First-principles data

Calculations on trigonal KPd₃Bi₂Te₂ in P3̄m1 with r²SCAN+rVV10 yield a magnetic moment per formula unit of 0.00 μB. With mBEEF, we obtain for tetragonal TbNi₂P₂ in I4/mmm (remark: other calculations of this phase find no net moment) a magnetic moment of 5.87 μB/formula unit.